KB2AsO6 in R-3 by r²SCAN -> formation energy -2.09 eV per atom
Mg3NpN4 in I4/mmm by r²SCAN -> cell volume per atom 11.2 Å^3/atom